1. HgGeF6 (R-3): PBE0 unit cell volume (hexagonal axes, 24 atoms) 351.0 Å³, volume per atom 14.63 Å³